First-principles data

- CaScSb in I4/mmm: DFT-r2SCAN (remark: the magnetic order is undecided) total spin moment 0.8 μB/formula unit
- cubic HfFe4Ag in F-43m, cubic: LAK total spin moment 9.03 μB/formula unit
- triclinic V9Te8 in P1, triclinic: DFT-r2SCAN total spin moment 0.00 μB/formula unit
- tetragonal MnPt2Al in P4/mmm, tetragonal: PBEsol+SOC (remark: not the ground state) total spin moment 4.23 μB/formula unit
- NaTi5O4 in P63mc: r2SCAN+rVV10 total spin moment 0.00 μB/formula unit
- tetragonal Ni2FeMo in P4/mmm, tetragonal: PW91 (remark: another spin order may be lower) total spin moment 3.42 μB/formula unit
- Mg3SeS2 in Cc: DFT-r2SCAN total spin moment 0.00 μB/formula unit
- TiGe2O6 in P42/mnm: r2SCANh total spin moment 0.00 μB/formula unit